Hf2NZn (space group Cmcm, no. 63) / r2SCAN, with independent particles / film extinction coefficient at 248 nm 1.64 / film n at 248 nm 1.96
Ga7InLi8Te16 (space group P2, no. 3) / r2SCAN+rVV10 with the gap of HSE06, with independent particles / film extinction coefficient at 248 nm 1.59 / film n at 248 nm 2.76
Au2Li4Te3 (space group P-3m1, no. 164) / r2SCAN+D4 with the gap of HSE06, with independent particles / film extinction coefficient at 248 nm 1.42 / film n at 248 nm 2.90